Calculated properties

* H2MgSc2 (#139): DFT-r2SCAN free-carrier plasma frequency 3.45 eV, r.m.s. Fermi speed 4.48 ×10⁵ m/s, resistivity–mean free path product (ρλ) 18.7 ×10⁻¹⁶ Ω m², ωp,min 2.34 eV, maximum plasma frequency 3.89 eV, ρλ product along the best axis 14.5 ×10⁻¹⁶ Ω m²